| Formula | Symmetry | Functional | Result |
|---|---|---|---|
| cesium chromium tribromide | C2/c | r2SCAN+U+rVV10 | unit cell volume (Z = 4) 631.0 Å³; volume per atom 31.55 Å³ |
| VIrSb | F-43m | r2SCAN meta-GGA | unit cell volume (Z = 4) 225.6 Å³ |
| silicon | - | PET-OMat-S (machine-learned potential) | unit cell volume (8 atoms) 163.3 Å³; volume per atom 20.42 Å³ |
| Lu3AlO6 | R-3 | r2SCAN meta-GGA | unit cell volume (hexagonal axes, Z = 6) 741.6 Å³ |
| LuCu6S8 | Fm-3m | SevenNet-l3i5 (machine-learned potential) | unit cell volume (Z = 4) 1360 Å³; volume per atom 22.66 Å³ |
| Ru2Pt3 | I4/mmm | r2SCAN meta-GGA | unit cell volume 145.6 Å³; number of atoms in the cell 10 |
| Ho4Mn3RuSi4 | P-4m2 | r2SCAN meta-GGA | unit cell volume 224.6 Å³; number of formula units Z 1 |
| CaBiS2Br | C2/m | HSE06 hybrid DFT | unit cell volume (20 atoms) 556.8 Å³ |
| Ge3As4 | Fd-3m | r2SCAN meta-GGA | unit cell volume (56 atoms) 1245 Å³ |
| HgSbNI2 | Amm2 | rev-vdW-DF2 | unit cell volume (10 atoms) 328.4 Å³; volume per atom 32.84 Å³ |
| gamma-cuprous iodide | F-43m | DFT (PBE) | unit cell volume 228.0 Å³; number of formula units Z 4 |
| V6CoNi | Pm-3 | PET-OMat-S (machine-learned potential) | unit cell volume (8 atoms) 101.0 Å³ |